| formula | method | remark | work of separation [J/m²] |
|---|---|---|---|
| cubic Co(111)/tetragonal CuBS2(103) junction | r²SCAN+rVV10 | this method failed a lab check: work of separation | 1.83 |